Simulation summary

Calculations on tetragonal Ba4LaIn5 [No. 123] with r2SCAN (remark: metallic, and in good metals electrons carry most of the heat) yield a bulk over shear modulus of 1.76, a longitudinal sound speed of 2.94 km/s, a transverse sound speed of 1.67 km/s, a mean sound speed of 1.86 km/s, a Debye temperature of 166 K and a minimum lattice thermal conductivity of 0.31 W/(m K).